- GeC (space group R-3m): DFT-PBE unit cell volume (hexagonal axes) 152.4 Å³, number of formula units Z 6, volume per atom 12.70 Å³
- CuMg₃S₅Y (space group Pnnm): DFT-r2SCAN unit cell volume 729.2 Å³, number of formula units Z 4, volume per atom 18.23 Å³
- Cs2Pd3Po4 (space group Fmmm): r2SCAN+rVV10 unit cell volume 1236 Å³, number of atoms in the cell 36
- Fe₃MnNi₇Pt (space group Pmmm): SevenNet-0 (machine-learned potential) unit cell volume 139.7 Å³, number of formula units Z 1
- Mo₅Nb₂Ta (space group I4/mmm): rMS-RPBEl unit cell volume (16 atoms) 261.5 Å³
- La₂MgO₆Si (space group I4/m): DFT-HSE06 unit cell volume (Z = 2) 219.3 Å³
- Be₂Co₂Zr (space group C2/m): DFT-r2SCAN unit cell volume 119.6 Å³, number of formula units Z 2
- Rh2P (space group Fm-3m): DFT-r2SCAN unit cell volume (Z = 4) 167.0 Å³
- W2ZnO4 (space group Fd-3m): DFT (LDA) unit cell volume (56 atoms) 603.5 Å³
- Hf4CN3 (space group I4/mmm): DFT-r2SCAN unit cell volume (16 atoms) 187.6 Å³, volume per atom 11.72 Å³
- As₃Ba₄ (space group I-43d): r2SCAN+rVV10 unit cell volume (Z = 4) 974.1 Å³
- O₆Sc₃Y (space group R-3): PET-OMat-S (machine-learned potential) unit cell volume (hexagonal axes) 403.1 Å³, number of atoms in the cell 30
- zinc-blende mercury selenide (space group F-43m): r2SCAN+rVV10+SOC unit cell volume (Z = 4) 229.6 Å³
- nickel monoboride (space group I4/mmm): DFT-r2SCAN unit cell volume 86.48 Å³, number of formula units Z 4, volume per atom 10.81 Å³
- Ca₂Cu₂I (space group R-3m): DFT-r2SCAN unit cell volume (hexagonal axes, Z = 3) 387.1 Å³, volume per atom 25.81 Å³
- Mg₅S₃Se₃Zn (space group R3): DFT (LDA) unit cell volume (hexagonal axes, 36 atoms) 842.7 Å³, volume per atom 23.41 Å³
- KHgSb (space group P63/mmc): DFT-PBE unit cell volume (Z = 2) 218.5 Å³
- Li₂Sn₂Te₃ (space group R-3m): r2SCAN+rVV10 unit cell volume (hexagonal axes) 1179 Å³, number of atoms in the cell 42
- InAlTe3 (space group Cc): r2SCAN+rVV10 unit cell volume (20 atoms) 679.0 Å³
- AlB₁₂C₂ (space group R-3m): PET-OMAD-S (machine-learned potential) unit cell volume (hexagonal axes) 345.2 Å³, number of formula units Z 3
- AlCd₈ (space group I4/mmm): DFT-PBEsol unit cell volume (Z = 2) 370.2 Å³
- scandium aluminate (space group C2/m): PET-OMat-S+D3(BJ) (machine-learned potential) unit cell volume 226.1 Å³, number of formula units Z 4, volume per atom 11.31 Å³
- CHf₂S₂ (space group P-3m1): r2SCAN+rVV10 unit cell volume (5 atoms) 89.55 Å³, volume per atom 17.91 Å³
- Ir₄NiP₃Y₂ (space group P-4m2): DFT-r2SCAN unit cell volume (10 atoms) 158.9 Å³
- As₂CuLa₂MnO₂ (space group P-4m2): DFT-r2SCAN unit cell volume 149.2 Å³, number of atoms in the cell 8
- Co₂Fe₆ScTa₃ (space group P3m1): DFT-r2SCAN unit cell volume 163.2 Å³, number of formula units Z 1
- aluminum oxide (space group Pbca): DFT-r2SCAN unit cell volume (Z = 8) 336.4 Å³
- BPt₂ (space group P6₃/mmc): PET-OMat-S (machine-learned potential) unit cell volume 78.13 Å³, number of atoms in the cell 6
- titanium dioxide (space group P6₂22): PET-OMat-S (machine-learned potential) unit cell volume 182.1 Å³, number of atoms in the cell 9
- MnNi₅ (space group Cmmm): MEAM (force field) unit cell volume 134.0 Å³, number of atoms in the cell 12
- HgLiMg₃ (space group Cmcm): DFT-r2SCAN unit cell volume (Z = 4) 392.4 Å³, volume per atom 19.62 Å³
- half-Heusler IrMnSn: BEEF-vdW unit cell volume (Z = 4) 238.2 Å³